Computed values

Formula & Space group & Method & Result \\
\hline
Ti4Ta3NbTe4 & I4mm & r2SCAN+D3(BJ) & unit cell volume 502.1 Å³; number of formula units Z 2; volume per atom 20.92 Å³ \\
monoclinic RhIn$_{24}$Si$_{23}$O$_{72}$ & No. 5 & r²SCAN & unit-cell volume (Z = 2) 3226 Å³ \\
orthorhombic AuAgBa$_4$O & No. 63 & r²SCAN & cell volume (28 atoms) 978.6 Å³ \\
trigonal Bi$_3$Sn$_2$Ag & No. 156 & r2SCAN+rVV10 & conventional cell volume 2496 Å³; number of atoms in the cell 78 \\
tetragonal WTa$_4$C$_5$ & No. 87 & r²SCAN & volume of the conventional unit cell (Z = 2) 219.2 Å³ \\
trigonal MoSeTe & No. 164 & LDA & conventional cell volume 130.3 Å³; number of atoms in the cell 6 \\
beta-MnNi & - & PBEsol & cell volume (2 atoms) 23.61 Å³ \\
tetragonal AgRuWTi & No. 99 & r²SCAN & volume of the unit cell (Z = 1) 63.62 Å³; volume per atom 15.90 Å³ \\
trigonal FeCoNa$_2$O$_4$ & No. 164 & SevenNet-0 (machine-learned potential) & unit cell volume 87.22 Å³; number of atoms in the cell 8 \\
C7H5P & Pc & rVV10 & unit cell volume (Z = 2) 307.1 Å³; volume per atom 11.81 Å³ \\
tetragonal ScTlCs$_2$F$_6$ & No. 87 & r²SCAN & volume of the conventional unit cell (Z = 2) 410.6 Å³ \\
orthorhombic Pd$_2$CoHf$_6$ & No. 38 & r²SCAN & unit cell volume 343.3 Å³; number of atoms in the cell 18; volume per atom 19.07 Å³ \\